CsTe (space group No. 55) was studied in OFR2, where its volume equals 43.1 Å³/atom.

Within optPBE-vdW, ZnAlSbSe (space group No. 160) is found to have a bulk modulus of 48 GPa.

C₁₆H₁₆NO₂Ru (space group No. 2) was studied in r2SCAN+rVV10, where its distance to the next valence band equals 0.77 eV.

Within r2SCAN+rVV10, BaSn₂I₆ (space group No. 166) is found to have a hole mass (harmonic mean over directions) of 1.504 m_e.